* ZnTe in F-43m, P on Te's site next to interstitial H: r2SCAN metastable (2-/-) thermodynamic transition level above the valence band edge 0.92 eV
* V5MoN6 in P-62m: PET-OMat-S (machine-learned potential) lowest zone-center optical phonon frequency (negative if imaginary) 267.8 cm^-1
* RuSn$_{2}$ in I4/mcm, biaxially strained by +1.6% in the (100) plane, cell otherwise fixed: r2SCAN-L electronic density of states near the Fermi level (within about 0.2 eV) 0.643 states/eV per atom
* Fe$_{5}$Ge in P$\bar{3}$m1, (11$\bar{2}$0) surface plane: r2SCAN surface energy γ 2.03 J m⁻²
* MgBeO$_{2}$ in Pna2$_{1}$, $\mathrm{Al_{Be}}$ defect, at the chemical potential limit most favorable to the defect: r2SCAN with HSE06 band edges (remark: further charges may be stable) formation energy E$_{f}$ of the defect with charge +1 for a Fermi level at the top of the valence band -4.41 eV
* Ti2CrSn4 in P-1: r2SCAN total magnetic moment per atom 0.00 μ_B/atom
* Au$_{2}$Zn$_{8}$Sn in C2/m: r2SCAN interband contribution to ε$_{2}$ at 3 eV 5.1, interband contribution to ε$_{2}$ at 5 eV 2.5
* NbNiIr in P6$_{3}$/mmc: r2SCAN niobium electric field gradient (V$_{zz}$) 5.28 ×10²¹ V/m², EFG asymmetry (Nb) 0.00, magnitude of the Nb quadrupole coupling constant 40.9 MHz, frequency of the uppermost Nb NQR line 6.81 MHz, nickel electric field gradient (V$_{zz}$) -1.29 ×10²¹ V/m², EFG asymmetry (Ni) 0.00
* ZnTiN$_{2}$ in P3m1: r2SCAN (remark: signs depend on the cell's orientation) nonlinear optical coefficient d$_{33}$ 33.9 pm/V, nonlinear optical coefficient d$_{31}$ -21.5 pm/V, nonlinear optical coefficient d$_{22}$ 20.5 pm/V
* wurtzite-stannite Cu$_{2}$CdGeS$_{4}$ in Pmn2$_{1}$, (110) surface plane, CdS-terminated, with CuS beneath, from the bulk band edges: r2SCAN surface ionization energy 4.88 eV
* ordered Hf$_{0.375}$Zr$_{0.5}$Ti$_{0.125}$ in Pmm2: r2SCAN average Hf Bader charge -0.77 e, average Zr Bader charge 0.61 e, average Ti Bader charge -0.11 e
* ScMn$_{2}$Ge$_{2}$ in I4/mmm: r2SCAN ε$_{1}$ at 633 nm 5.0, optical dielectric constant (imaginary part, 633 nm) 17